- amorphous GeO2, C on Ge's site, mean over sites: r²SCAN (remark: the same calculation in HSE06 failed its lab check; a learned potential made the glass) donor level (+/0) above Ev 0.26 eV, acceptor ionization energy (0/-) 4.50 eV, double acceptor level (-/2-) above Ev 3.12 eV, transition level (0/2-) above Ev 3.95 eV
- GaAg2BSe4 (space group I-4), silicon-on-boron substitution (Si_B): HSE06 donor level (+/0) above Ev 1.92 eV, donor ionization energy (+/0) 0.02 eV
- Sr2GaGeN (space group P21/m), Si on Ga's site: r2SCAN with HSE06 band edges donor level (+/0) above Ev 0.47 eV, donor ionization energy (+/0) 0.02 eV
- Bi2Te4O11 (space group P21/c), fluorine-on-oxygen substitution (F_O), 4e Wyckoff site, (x, y, z) = (0.06, 0.65, 0.34): r2SCAN with HSE06 band edges transition level (+/-) above Ev 2.70 eV, transition level (+/-) below Ec 1.37 eV
- monoclinic ZrO2 (space group P21/c), scandium-carbon pair (Sc_Zr–C_O): r²SCAN transition level (+/3-) above Ev 2.58 eV
- Ti3GeO8 (space group C222), missing germanium atom (V_Ge): r2SCAN with HSE06 band edges (remark: further charges may be stable) double donor level (2+/+) above Ev 0.60 eV, double donor level (2+/+) below Ec 3.36 eV, donor level (+/0) above Ev 1.02 eV, donor ionization energy (+/0) 2.94 eV, transition level (0/4-) above Ev 1.68 eV, transition level (0/4-) below Ec 2.28 eV
- SrMg3SiN4 (space group I41/a), Mg on Sr's site: r2SCAN with HSE06 band edges acceptor ionization energy (0/-) 3.59 eV, acceptor level (0/-) below Ec 0.17 eV
- cubic Y2O3 (space group Ia-3), silicon-hafnium pair (Si_Y–Hf_Y): r²SCAN triple donor level (3+/2+) above Ev -0.15 eV, transition level (2+/0) above Ev 3.61 eV, acceptor ionization energy (0/-) 4.27 eV, double acceptor level (-/2-) above Ev 4.73 eV
- Hg3Rb2S4 (space group Ibam), missing rubidium atom (V_Rb): r2SCAN+rVV10 with HSE06 band edges (remark: further charges may be stable) acceptor ionization energy (0/-) 0.46 eV, acceptor level (0/-) below Ec 2.27 eV
- C18H15CrNO3 (space group P-1), missing carbon atom (V_C), site multiplicity 2, Wyckoff letter i, coordinates 0.01, 0.17, 0.91: HSE06 acceptor ionization energy (0/-) 3.49 eV, acceptor level (0/-) below Ec 0.49 eV, double acceptor level (-/2-) above Ev 3.60 eV, double acceptor level (-/2-) below Ec 0.37 eV
- Ti2La2O7 (space group P21), lanthanum antisite on the titanium site (La_Ti), site at 0.47 0.09 0.38, multiplicity 2, Wyckoff letter a: r2SCAN with HSE06 band edges (remark: further charges may be stable) transition level (3+/+) above Ev 0.68 eV, transition level (3+/+) below Ec 3.80 eV, transition level (+/-) above Ev 1.56 eV, transition level (+/-) below Ec 2.92 eV
- Ga2O3 glass, chlorine-on-oxygen substitution (Cl_O), mean across sites: HSE06 (remark: this method failed its lab check; a learned potential made the glass; the carrier often lies away from the defect; often metastable) transition level (+/-) above Ev 3.88 eV, transition level (+/-) below Ec -0.12 eV
- wurtzite ZnO (space group P63mc), Li on Zn's site next to N on O's site: r²SCAN (remark: at or just beyond a band edge in HSE06) double acceptor level (-/2-) above Ev 1.84 eV
- Fe2MoP12 (space group Pbcn), missing iron atom (V_Fe): r2SCAN with HSE06 band edges (remark: further charges may be stable) acceptor ionization energy (0/-) 0.15 eV, acceptor level (0/-) below Ec 0.49 eV
- TiSr2O3F2 (space group P4/nmm), aluminum-on-titanium substitution (Al_Ti): DD-RSH-CAM (remark: further charges may be stable) acceptor ionization energy (0/-) 1.95 eV, acceptor level (0/-) below Ec 4.20 eV
- LaCN2Cl (space group P21/m), missing chlorine atom (V_Cl): r2SCAN with HSE06 band edges donor level (+/0) above Ev 3.67 eV, donor ionization energy (+/0) 0.99 eV, acceptor ionization energy (0/-) 4.19 eV, acceptor level (0/-) below Ec 0.47 eV